triclinic Ca3V2Si3O12 (P-1) by r2SCAN+U and PBEsol+U -> ε(0) 10.1
orthorhombic K2Fe2O(AsO4)2 (Pnma) by r2SCAN+U and HSE06 -> ε(0) 10.7